Calculated properties

Calculations on Sr5In4Sn (space group P4/mmm) with r2SCAN yield a ħω_p (intraband, unscreened) of 4.89 eV, a minimum unscreened ħω_p over polarizations of 3.83 eV, an energy of the lowest-lying plasmon of 10.32 eV, a −Re(ε)/Im(ε) at a wavelength of 633 nm of 1.0, a solar absorptance of an opaque sample of 33 % and a daylight transmittance of a 10 nm film of 42 %.
Calculations on monoclinic C8H16N2O4 (space group P21) with r2SCAN+rVV10 yield an a-axis hole mass m_h,a of 3.2 m0 and a hole effective mass along b of 27 m0.